DFT results

| Crystal | Symmetry | System | Theory | Remark | Result |
|---|---|---|---|---|---|
| ZnBeTe₂ | Pmn2₁ | T/K = 300 | r2SCAN+rVV10 | - | a-axis phonon thermal conductivity κph 20 W/m-K; phonon thermal conductivity along b 17 W/m-K; lattice thermal conductivity κl in the c direction 17 W/m-K |
| ZrCuGeAs | P4/nmm | holes | r2SCAN+SOC | The undoped crystal's own electrons and holes change the coefficient by 10 μV/K or more up to 10²¹ per cm³ at 300 K, up to 10²¹ at 600 K and up to 10²¹ at 900 K, and the second set's often at heavier doping and lower temperature too. Those values, of which some even have their sign reversed, hang on the overlap, and on giving electrons and holes the same relaxation time. r2SCAN can close a real gap | highest power factor normalised by the relaxation time at 900 K 1.3 ×10¹⁰ W/(m K² s) |
| RaLaCuO2(BO3) | P4bm | - | DFT-r2SCAN | - | electron effective mass for density of states calculations 1.8 m_0; effective DOS Nc (T = 300 K) 5.9e+19 cm^-3; energy difference from the first conduction band to the next with the same spin 3.91 eV; effective mass of a hole (m*h) 0.61 m_0; hole density-of-states effective mass 2.3 m_0; NV (300 K) 8.8e+19 cm^-3 |
| ZrW4Mo5 | P4/mmm | (101) surface, 9.3 Å film | DFT-HSE06 | - | E_vac − EF 3.88 eV |